Simulation summary

crystal, symmetry, theory, result
sulfurous anhydride (SO2), P212121, r2SCAN+D4, volume of the conventional unit cell 207.3 Å³; number of formula units Z 4
(C5H6S4Br)2(Br2)(Br3)2, P-1, r2SCAN+D4, unit-cell volume 735.2 Å³; number of formula units Z 1